Formula  Space group  Method  Result
Y6Mg5Au intermetallic  Cmmm  r²SCAN  volume of the conventional unit cell 641.0 Å³; number of formula units Z 2
Hg2CdTe3 (mercury cadmium telluride)  R3m  r2SCAN+rVV10  cell volume (hexagonal axes, Z = 3) 625.0 Å³; volume per atom 34.72 Å³
Mo2Ti2SeTe7  P3m1  rev-vdW-DF2  cell volume V 308.4 Å³; number of formula units Z 1
CsPb2Nb3O10 (cesium lead niobium oxide)  P4/mmm  HSE06  volume of the unit cell 241.4 Å³; number of atoms in the cell 16
GeSi4C5  R3m  PET-MAD-S 1.6 (machine-learned potential)  cell volume (hexagonal axes) 319.9 Å³; number of atoms in the cell 30
LiSiBO4  I-4  r2SCAN+rVV10  conventional cell volume (14 atoms) 130.2 Å³; volume per atom 9.300 Å³
CuRh2O4  Fd-3m  MACE-MPA-0 (machine-learned potential)  unit-cell volume 639.5 Å³; number of atoms in the cell 56
Al2InB3P3Sb3  P31m  PET-OMAD-S (machine-learned potential)  cell volume V 238.5 Å³; number of atoms in the cell 12